YSc3S6 in No. 206 / r2SCAN / E_f -2.20 eV/atom
TaMoNb4W6 in No. 139 / HSE06 / E_f -0.06 eV/atom
cubic inverse perovskite Sr3GeO / BEEF-vdW / E_f -1.45 eV/atom
Nb4MoSn2Si in No. 140 / r2SCAN / E_f -0.32 eV/atom
BaCu2SiSe2Te2 in No. 5 / r2SCAN+D3(BJ)-ATM / E_f -0.71 eV/atom
NiPdZn6 in No. 123 / r2SCAN / E_f -0.26 eV/atom
YCu3Ge in P4mm / r2SCAN+SOC / E_f -0.35 eV/atom
Ag2CuIn in F-43m / r2SCAN / E_f 0.03 eV/atom
Zr3In in No. 139 / r2SCAN / E_f -0.28 eV/atom
WNbC in No. 164 / optB86b-vdW / E_f -0.33 eV/atom
Zr3Zn2O in No. 213 / optPBE-vdW (remark: doubtful: it includes the strain energy of another functional's geometry) / E_f -1.11 eV/atom
Hf4PtCu in No. 123 / HSE06 / E_f -0.47 eV/atom
Hf2Zr2C3 in No. 12 / r2SCAN / E_f -0.95 eV/atom
CaMg2Zn10 in Fmmm / r2SCAN / E_f -0.10 eV/atom
YBiIn2O6 in No. 157 / r2SCAN+rVV10 / E_f -2.23 eV/atom
KLa2AgS4 in No. 63 / r2SCAN+rVV10 / E_f -1.91 eV/atom
NaBaB11C in No. 44 / r2SCAN+rVV10 / E_f -0.31 eV/atom
Nd2ScRhO6 in No. 14 / r2SCAN / E_f -3.07 eV/atom
Mn2Ni5Sn in No. 55 / r2SCAN / E_f -0.19 eV/atom
Ag4BaAs2 in R-3m / PBEsol / E_f -0.33 eV/atom
CaWMnP2 in No. 119 / PBEsol / E_f -0.60 eV/atom
Ho2Cr2O7 in No. 1 / r2SCAN+U / E_f -2.99 eV/atom
WMo2Pt in No. 38 / PET-MAD-S 1.6 (machine-learned potential) / E_f -0.02 eV/atom
CuAu3Al in Cmcm / r2SCAN / E_f -0.23 eV/atom